We ran r²SCAN on Zr$_2$NbIr (#123) and found that its interband ε$_2$ at 3 eV is 16 and its interband ε$_2$ at 5 eV is 12.

We ran r²SCAN on Ti$_6$MnTe$_2$ (#189) and found that its average volume per atom is 17.6 Å³/atom.